First-principles data

WZr2N2 [#139] | DFT-r2SCAN | unit cell volume (Z = 6) 387.0 Å³
PbGe8Si3 [P3m1] | DFT (LDA) | cell volume V 277.5 Å³ | number of formula units Z 1
Ta5TiC6 [#164] | PET-OMat-S (machine-learned potential) | unit cell volume (Z = 1) 132.9 Å³
Sn2GeSeTe2 [#156] | DFT-PBEsol | volume of the unit cell 166.9 Å³ | number of formula units Z 1 | volume per atom 27.81 Å³
Ge4HfSnO8 [P2/m] | DFT-PBEsol | unit cell volume 199.5 Å³ | number of formula units Z 1
SnTl4Se8 [#160] | SCAN+rVV10 | conventional cell volume (hexagonal axes, Z = 3) 1119 Å³
AlB2N3 [#186] | DFT-PBEsol | unit cell volume 88.67 Å³ | number of atoms in the cell 12 | volume per atom 7.389 Å³
AuCs [#225] | SevenNet-0 (machine-learned potential) | unit cell volume 425.1 Å³ | number of atoms in the cell 8
Cu2Ni3Y [#191] | DFT-HSE06 | unit cell volume 83.18 Å³ | number of atoms in the cell 6
Hg6Cs2S7 [#102] | rev-vdW-DF2 | unit-cell volume 835.2 Å³ | number of atoms in the cell 30
AgPdZrMg [#216] | EAM (force field) | unit cell volume (16 atoms) 300.6 Å³
WTiSi4 [#38] | PET-OMat-S (machine-learned potential) | cell volume V (Z = 2) 170.2 Å³
MoVN2 [#166] | DFT-PBE (remark: doubtful) | volume of the conventional unit cell (hexagonal axes) 113.6 Å³ | number of formula units Z 3 | volume per atom 9.467 Å³
ScBr2I [#12] | vdW-DF | unit cell volume (16 atoms) 578.2 Å³
LiNi2Al8 [P21/c] | DFT-r2SCAN | unit cell volume 323.8 Å³ | number of formula units Z 2
Ti2ZrGe [#63] | DFT-r2SCAN | cell volume 288.8 Å³ | number of atoms in the cell 16
Zr2Hf4Mg3 [#2] | PET-MAD-S 1.6 (machine-learned potential) | volume of the unit cell 205.9 Å³ | number of formula units Z 1
In2AlGaTe4 [Cm] | DFT-r2SCAN | unit cell volume 520.5 Å³ | number of formula units Z 2
GaAlAu6Sr4 [#42] | PET-OMAD-S (machine-learned potential) | cell volume 1178 Å³ | number of formula units Z 4 | volume per atom 24.54 Å³
Hf [#72] | DFT-r2SCAN | cell volume V 268.5 Å³ | number of atoms in the cell 12 | volume per atom 22.38 Å³
CdAgPS4 [#82] | DFT-HSE06 | unit cell volume (Z = 2) 348.0 Å³
Nb3TaP4 [#65] | PET-OMat-S (machine-learned potential) | cell volume 262.7 Å³ | number of formula units Z 2
Ti5B6 [#65] | DFT-r2SCAN | cell volume 220.2 Å³ | number of formula units Z 2
GaNiAuTi [#216] | LAK | unit cell volume (Z = 4) 242.7 Å³
Al2GaSb3 [#119] | DFT-PBEsol | unit cell volume 349.1 Å³ | number of formula units Z 2
Al2InP3 [#12] | PET-OMAD-S (machine-learned potential) | cell volume V (Z = 4) 535.2 Å³ | volume per atom 22.30 Å³
Sn7Al3 [#12] | DFT-r2SCAN | unit cell volume 1220 Å³ | number of formula units Z 4
RhRu4 [#139] | DFT-PBE | volume of the unit cell (10 atoms) 138.6 Å³
ZrSnGe4Si2O16 [Cm] | DFT-r2SCAN | cell volume V (48 atoms) 466.0 Å³
CsKAuP [Ama2] | DFT-r2SCAN | unit cell volume (16 atoms) 513.9 Å³ | volume per atom 32.12 Å³
Bi4As2S3 [P-3m1] | rev-vdW-DF2 | volume of the conventional unit cell (9 atoms) 239.2 Å³ | volume per atom 26.58 Å³
Pd5PtAs [#123] | DFT-PBEsol | volume of the conventional unit cell 107.2 Å³ | number of formula units Z 1